With GGA-PBEsol, we obtain for Cu$_{4}$Al$_{3}$Sn$_{3}$ (No. 156) a unit cell volume of 176.0 Å³ and a number of formula units Z of 1.

Calculations on TaB (No. 11) with GGA-PBEsol yield a volume of the unit cell of 44.50 Å³, a number of formula units Z of 2 and a volume per atom of 11.13 Å³.

Calculations on Rb2LuGaBrCl5 (P1) with r²SCAN yield a unit-cell volume of 321.6 Å³ and a number of atoms in the cell of 10.

Calculations on K$_{2}$Mg(CO$_{3}$)$_{2}$ (No. 166) with vdW-DF3-opt2 yield a cell volume V (hexagonal axes, Z = 3) of 393.0 Å³.

Calculations on IrNiSi$_{4}$ (No. 166) with SevenNet-l3i5 (machine-learned potential) yield a unit cell volume (hexagonal axes, 18 atoms) of 263.1 Å³.

Calculations on La$_{3}$N$_{2}$ (No. 166) with DFT-LDA yield a conventional cell volume (hexagonal axes, Z = 3) of 323.9 Å³.

With GGA-PBEsol, we obtain for Zn$_{2}$Si$_{2}$Bi$_{3}$P (No. 1) a unit-cell volume (Z = 1) of 213.7 Å³ and a volume per atom of 26.72 Å³.

With rev-vdW-DF2, we obtain for Pb5Ge3O8 (Cm) a unit cell volume (Z = 2) of 567.8 Å³.

Calculations on GeSiO$_{4}$ (No. 4) with GGA-PBEsol yield a unit cell volume (12 atoms) of 177.2 Å³ and a volume per atom of 14.77 Å³.

Calculations on HfTiAs (No. 139) with r²SCAN yield a cell volume of 206.9 Å³ and a number of atoms in the cell of 12.

Calculations on MnSi2 (P4/mmm) with r²SCAN yield a unit cell volume (Z = 1) of 38.37 Å³.

With r²SCAN, we obtain for YSb$_{3}$Te$_{7}$Se$_{2}$ (No. 20) a volume of the conventional unit cell of 1803 Å³ and a number of atoms in the cell of 52.